Simulation summary

OsRb<sub>3</sub>Cl<sub>8</sub> [P6<sub>3</sub>mc, #186] was studied in r2SCAN+rVV10, where its net moment equals 3.0 μB/formula unit.
Within r2SCAN+U+rVV10, VCaBr<sub>4</sub> [C2/m, #12] is found to have a net moment of 0.00 μB/formula unit.
Within rVV10, Ni<sub>3</sub>Fe<sub>2</sub>Hf [Imm2, #44] (remark: another spin order may be lower) is found to have a net moment of 5.26 μB/formula unit.
MnTiK<sub>6</sub>O<sub>7</sub> [Pc, #7] was studied in r²SCAN (remark: another spin order may be lower), where its net moment equals 3.0 μB/formula unit.